DFT results

* IrGaCa2O6 (C2/m): r²SCAN valence-band separation Ev1 − Ev2 within the VBM spin channel 0.15 eV